First-principles data

Formula & Space group & Functional & 5p orbital population per Sn atom (occupied states) & Mean energy of the filled tin 5p states measured from the Fermi level [eV] \\
\hline
Ba$_2$Pd$_5$Sn$_4$ & No. 69 & r²SCAN & 2.9 & -2.91 \\